## Zr4VCN4 (space group I4mm), (110) surface plane, thickness t = 4.5 Å
DFT-PBEsol results
surface formation energy: 1.5 J m⁻²

## LiCl (space group P63mc), (10-10) surface
r²SCAN+rVV10 results
surface formation energy: 0.3 J m⁻²

## B-beta CsSnI3, (001) surface plane, terminated by half a plane of SnI2 over CsI
r²SCAN+rVV10 results
surface formation energy: 0.2 J m⁻²

## silver magnesium gallium selenide (AgMgGaSe3) (space group Cm), (51-2) surface plane
r²SCAN+rVV10 results
surface formation energy: 0.5 J m⁻²

## potassium iron sulfide (KFeS2) (space group C2/m), (100) surface plane
DFT (r2SCAN) results
surface formation energy: 0.2 J m⁻²

## Ca7Mn8Si17O48 (space group P1), (110) surface plane
r²SCAN+U results
surface formation energy: 0.8 J m⁻²

## TiPtPdAu (space group I-4m2), (100) surface, 5.9 Å film
mBEEF results
remark: doubtful: it includes the strain energy of another functional's geometry
surface formation energy: 2.0 J m⁻²

## Ti3AlO (space group Cmcm), (001) surface
DFT (r2SCAN) results
surface formation energy: 1.9 J m⁻²

## praseodymium cobalt germanide (PrCoGe3) (space group I4mm), (100) surface plane, thickness t = 4.2 Å
MACE-MPA-0 (machine-learned potential) results
surface formation energy: 1.0 J m⁻²

## (SF3)(BF4) (space group P63mc), (11-20) surface
r²SCAN+rVV10 results
surface formation energy: 0.2 J m⁻²

## Sr2AgZn intermetallic (space group Amm2), (015) surface plane
DFT (r2SCAN) results
surface formation energy: 0.5 J m⁻²

## MoCoNi2 intermetallic (space group I4/mmm), (100) surface plane, thickness t = 5.2 Å
EAM (force field) results
surface formation energy: 1.9 J m⁻²

## Ca4(O2)F6 (space group C2/m), (11-3) surface
r²SCAN+rVV10 results
surface formation energy: 0.7 J m⁻²

## barium manganese platinum oxide (Ba3Mn2PtO9) (space group R-3m), (10-11) surface plane, terminated by half a plane of BaO over Ba
r²SCAN+U results
surface formation energy: 0.8 J m⁻²

## Ca3Ga2O6 (space group P21/c), (100) surface
DFT (r2SCAN) results
surface formation energy: 0.6 J m⁻²

## gold tin selenide (AuSn3Se2) (space group I4/mmm), (001) surface plane, terminated by Se over Sn
r²SCAN+rVV10 results
surface formation energy: 0.4 J m⁻²

## ordered Cd0.75Hg0.25Se (space group Pmn2_1), (110) surface plane, thickness t = 11.3 Å
PET-MAD-S 1.6 (machine-learned potential) results
surface formation energy: 0.3 J m⁻²

## YZnAsO (space group P4/nmm), (001) surface plane
DFT (r2SCAN) results
surface formation energy: 0.8 J m⁻²

## PdNiAuIn2 intermetallic (space group P3m1), (11-20) surface plane, thickness t = 8.7 Å
vdW-DF-C09 results
remark: doubtful: it includes the strain energy of another functional's geometry
surface formation energy: 1.4 J m⁻²

## calcium aluminum phosphide (Ca3Al2P4) (space group C2/c), (110) surface plane, terminated by Ca over P
DFT (r2SCAN) results
surface formation energy: 0.9 J m⁻²

## KBaNbMoO6 (space group Fddd), (001) surface
DFT (r2SCAN) results
surface formation energy: 1.1 J m⁻²

## Cu2SiS3 (space group Imm2), (100) surface plane, thickness t = 10.9 Å
MS0 results
remark: doubtful: it includes the strain energy of another functional's geometry
surface formation energy: 0.2 J m⁻²

## ordered Sn0.25Ge0.75 (space group P-4m2), (110) surface plane
DFT (r2SCAN) results
surface formation energy: 0.9 J m⁻²

## CaAuBi intermetallic (space group F-43m), (110) surface plane, thickness t = 14.5 Å
HSE12s results
remark: doubtful: it includes the strain energy of another functional's geometry
surface formation energy: 0.7 J m⁻²

## ordered PbSnSe0.5Te1.5 (space group C2/m), (100) surface plane, thickness t = 7.3 Å
r²SCAN+rVV10+SOC results
remark: doubtful: it includes the strain energy of another functional's geometry
surface formation energy: 0.6 J m⁻²

## ω-Zr (space group P6/mmm), (30-31) surface
DFT (r2SCAN) results
surface formation energy: 1.9 J m⁻²
experimental value: Zr (α (hcp), P63/mmc): mean surface energy 1.9 J/m²

## BiI3-type VBr3, (0001) surface plane
r²SCAN+rVV10 results
surface formation energy: 0.1 J m⁻²

## Ta2WAu2 (space group I4/mmm), (110) surface
r²SCAN+rVV10 results
surface formation energy: 2.4 J m⁻²

## ordered MgSe0.5S0.5 (space group Pna2_1), (210) surface plane
DFT (r2SCAN) results
surface formation energy: 0.6 J m⁻²

## Sc4CSn2 (space group I4/mmm), (001) surface plane, thickness t = 22.2 Å
rVV10 results
remark: doubtful: it includes the strain energy of another functional's geometry
surface formation energy: 0.8 J m⁻²

## In4AsSe3 (space group I4/mmm), (101) surface plane
r²SCAN+rVV10 results
surface formation energy: 0.5 J m⁻²

## rhenium cobalt boride (Re3CoB3) (space group Cmcm), (130) surface plane, nonmagnetic calculation
DFT (r2SCAN) results
surface formation energy: 1.9 J m⁻²